First-principles data

GaInNb6 (space group Pm-3) / r2SCAN meta-GGA / volume of the conventional unit cell (8 atoms): 143.3 Å³
Co4PdNi (space group Amm2) / EAM (force field) / volume of the unit cell: 141.8 Å³ / number of formula units Z: 2
As2Ba3O8 (space group R-3m) / HSE06 hybrid DFT / unit cell volume (hexagonal axes): 619.7 Å³ / number of formula units Z: 3
Ba2Li3N4Nb (space group C2/c) / r2SCAN meta-GGA / unit cell volume (40 atoms): 615.6 Å³
PbS4Sn3 (space group Pm) / r2SCAN+rVV10 / volume of the conventional unit cell: 196.3 Å³ / number of formula units Z: 1
CGaV2 MAX phase / r2SCAN meta-GGA / unit-cell volume: 94.24 Å³ / number of formula units Z: 2
Br6InRbZn (space group P312) / PBEsol+D3(BJ) / volume of the unit cell: 288.6 Å³ / number of formula units Z: 1
AsBa6Br3N2 (space group C2/m) / r2SCAN+rVV10 / unit cell volume (24 atoms): 759.6 Å³
SiSn (space group Pmma) / MACE-MPA-0 (machine-learned potential) / conventional cell volume (4 atoms): 108.9 Å³
BiCsN (space group C2/m) / HSE06 hybrid DFT (remark: doubtful: it relaxed to a cell whose proportions differ from the given one's by over 8%) / cell volume (12 atoms): 510.9 Å³ / volume per atom: 42.58 Å³
C14 Os2Y / revTPSS / unit cell volume: 211.4 Å³ / number of atoms in the cell: 12
distorted inverse spinel CuLiO4V / r2SCAN meta-GGA / unit-cell volume: 283.6 Å³ / number of formula units Z: 4 / volume per atom: 10.13 Å³
Al2Li3 (space group R-3m) / DFT (PBE) / cell volume (hexagonal axes): 242.1 Å³ / number of formula units Z: 3 / volume per atom: 16.14 Å³
InGa2P2As (space group Imm2) / MACE-MPA-0 (machine-learned potential) / unit cell volume: 283.6 Å³ / number of formula units Z: 2
CaSe (space group P63/mmc) / r2SCAN meta-GGA / unit cell volume (Z = 2): 128.1 Å³ / volume per atom: 32.02 Å³
AgHfZr2 (space group P4/mmm) / r2SCAN meta-GGA / unit cell volume (4 atoms): 85.60 Å³